Simulation summary

PBEsol+D3 predicts that γ-BrH4N (+0.75% uniaxial strain along [100]) has a strain energy per atom of 0.074 meV atom⁻¹ and a uniaxial stress σ (positive in tension) of 0.303 GPa.